Computed values

Formula	Symmetry	Case	Theory	Formation energy with Fermi level in mid gap [eV]
CuScHfSe4	Imma	Sc_Hf defect, at the allowed chemical potentials that minimize its formation energy	r2SCAN with HSE06 band edges	-0.02